Simulation summary

Compound & Symmetry & Theory & Result \\
\hline
γ-FeSi$_2$ & - & PBE & cell volume V (Z = 4) 156.4 Å³ \\
Al$_2$N$_2$Ti$_3$V & P3m1 & PBEsol & volume of the unit cell 99.90 Å³; number of formula units Z 1 \\
Cl$_{20}$Hg$_3$Zn$_7$ & C2 & r²SCAN+rVV10 & cell volume V 1519 Å³; number of formula units Z 2 \\
Cd$_3$N$_4$W & Pmn2$_1$ & PET-OMat-S (machine-learned potential) & unit cell volume 253.6 Å³; number of formula units Z 2 \\
BaLaCuCmO$_5$ & Cmmm & r²SCAN+U & volume of the unit cell 532.8 Å³; number of atoms in the cell 36; volume per atom 14.80 Å³ \\
BaIr2Sb2 & I4/mmm & TM & volume of the unit cell 241.1 Å³; number of formula units Z 2 \\
CrMoO$_6$Y$_2$ & P2$_1$/c & r²SCAN & unit-cell volume (20 atoms) 231.0 Å³ \\
double perovskite La$_2$LiO$_6$Ta & - & r²SCAN+D3(BJ)-ATM & unit cell volume 255.9 Å³; number of formula units Z 2 \\
CdGeIn$_2$O$_6$ & R$\bar{3}$ & PBEsol+D3 & unit-cell volume (hexagonal axes) 365.2 Å³; number of formula units Z 3; volume per atom 12.17 Å³ \\
Cu$_2$GeO$_4$ & I4$_1$/a & HSE06+D3 & volume of the unit cell 320.0 Å³; number of atoms in the cell 28 \\
Ga$_2$Te$_5$ & C2/m & rVV10 & cell volume 461.0 Å³; number of formula units Z 2 \\
AlNbNiTa & F$\bar{4}$3m & rMS-RPBEl & conventional cell volume 246.6 Å³; number of formula units Z 4 \\
Ni5AuIn2 & I4/mmm & AM05 & unit-cell volume (Z = 2) 213.6 Å³ \\
Ba2EuO3 & P-3m1 & r²SCAN+rVV10 & cell volume 113.8 Å³; number of formula units Z 1 \\
Ti3Ni4Be5 & C2/m & r²SCAN & unit-cell volume (24 atoms) 260.2 Å³ \\
Cd$_3$Hg$_2$STe$_4$ & R3m & vdW-DF3-opt2 & cell volume (hexagonal axes) 1005 Å³; number of formula units Z 3 \\
AlCoPtTi & Pmmm & revPBE & volume of the unit cell (Z = 1) 57.68 Å³ \\
Ga$_2$Mg$_2$O$_2$Se$_3$ & P$\bar{3}$m1 & HSE06+D3(BJ) & unit-cell volume 158.7 Å³; number of formula units Z 1 \\
Al$_4$As$_2$GaP$_3$ & R3m & r²SCAN & conventional cell volume (hexagonal axes) 642.9 Å³; number of formula units Z 3; volume per atom 21.43 Å³ \\
GaNbO4 & P2/c & r²SCAN & volume of the conventional unit cell (12 atoms) 127.2 Å³ \\
AuNi$_2$PdSn$_2$ & Cmmm & PBEsol & unit cell volume (Z = 2) 209.2 Å³ \\
RbLiTe2 & P63/mmc & MACE-MPA-0 (machine-learned potential) & unit cell volume (8 atoms) 314.2 Å³; volume per atom 39.27 Å³ \\
AsCr & Pnma & OFR2 & cell volume V (Z = 4) 123.1 Å³ \\
IrMg$_2$Os$_4$Si$_3$ & R3m & r²SCAN & cell volume (hexagonal axes, Z = 3) 396.6 Å³ \\